Calculated properties

The (11-22) facet of nickeline (NiAs) in #194 (spin-restricted) was studied in r²SCAN, where its surface energy equals 0.95 J/m².
Within r2SCAN+rVV10, Cs2UO2(NO3)4(111) surface in #14 is found to have a surface energy of 0.21 J/m².
Within r²SCAN, the (10-10) facet of Mg2Sc3Pd4 intermetallic in #164 (7.9-Å-thick slab) is found to have a surface energy of 1.36 J/m².
The (211) facet of SrCuGa intermetallic in #198 was studied in r2SCAN+rVV10, where its surface energy equals 1.03 J/m².
Within r²SCAN, the (100) facet of LiCa3O (lithium calcium oxide) in #221 is found to have a surface energy of 0.50 J/m².
Within r²SCAN, cubic InN(111) surface is found to have a surface energy of 2.17 J/m².
Within HSE06, the (001) surface of Mg3IrCu in Cmcm (8.9 Å film) (remark: doubtful: it includes the strain energy of another functional's geometry) is found to have a surface energy of 1.13 J/m².
Within PBEsol, the (010) facet of Sr3In4Ge2 (strontium indium germanide) in #12 (4.6-Å-thick slab) is found to have a surface energy of 0.77 J/m².
The (001) facet of Sc6Pd5Ge (scandium palladium germanide) in #71 (Sc2Pd2-terminated, with Sc2PdGe beneath) was studied in r²SCAN, where its surface energy equals 1.25 J/m².
The (213) surface of LiMg4Zn2AlTe8 in I-4m2 was studied in r²SCAN, where its surface energy equals 0.40 J/m².
Within r²SCAN, the (110) surface of Zr3RhN in Cmcm (6.2 Å film) is found to have a surface energy of 2.02 J/m².
Within r²SCAN, the (210) facet of TiSi (titanium silicide) in #62 is found to have a surface energy of 1.87 J/m².